First-principles data

## Ba2ZrS4 (space group I4/mmm)
r2SCAN results
clamped-ion permittivity ε∞ computed with the r2SCAN functional: 6.34

## BeSnP2 (space group Pna21)
r2SCAN results
clamped-ion permittivity ε∞ computed with the r2SCAN functional: 9.75

## Zn₂Sc₂O₅ (space group R3m)
r2SCAN results
clamped-ion permittivity ε∞ computed with the r2SCAN functional: 4.10

## MgZn₃O₄ (space group Cm)
r2SCAN results
clamped-ion permittivity ε∞ computed with the r2SCAN functional: 3.81

## PbTi2O6 (space group C2/m)
r2SCAN results
clamped-ion permittivity ε∞ computed with the r2SCAN functional: 6.50

## Ga₄As₂O₉ (space group P2/m)
r2SCAN results
clamped-ion permittivity ε∞ computed with the r2SCAN functional: 3.88

## TlBF₄ (space group Pnma)
r2SCAN results
clamped-ion permittivity ε∞ computed with the r2SCAN functional: 2.36

## LiNbN₂ (space group Pnma)
r2SCAN results
clamped-ion permittivity ε∞ computed with the r2SCAN functional: 8.24